{"formula": "orthorhombic ZnTeO4", "sg": "Pbcn, #60", "xc": "r2SCAN shifted to the HSE06 gap", "theoretical blueshift of the absorption onset from the bandgap [eV]": 0.53, "photon energy hν at the 10 per micron onset of direct absorption [eV]": 3.99, "589 nm absorption coefficient due to k-conserving transitions [per μm]": 0.00, "maximum theoretical PV efficiency for a 0.5-micrometer-thick absorber (direct absorption only) [%]": 5.8}
{"formula": "Ca(001) on Al-terminated Nb2AlC(0001)", "xc": "r2SCAN+rVV10", "interfacial cleavage energy [J m-2]": 1.66, "work of adhesion (limited to the metal's work of cohesion) [J m-2]": 1.10, "wetting angle [deg]": 0, "interfacial distance [Å]": 2.31}